Computed values

With r2SCAN+U shifted to the HSE06 gap, we obtain for MnTaNbO₆ [P2₁2₁2, orthorhombic] a refractive index at 589 nm for light polarized along a of 2.28, a refractive index n along [010] at λ = 589 nm of 2.30 and a refractive index along the c axis at 589 nm of 2.22.
Calculations on BaY(PO₄)₂ [C2/m, monoclinic] with r2SCAN shifted to the HSE06 gap yield a refractive index n along [010] at λ = 589 nm of 1.69, a principal refractive index at 589 nm (axis inclined 30° to c) of 1.70 and a n (λ = 589 nm, E at 35° to a) of 3.98.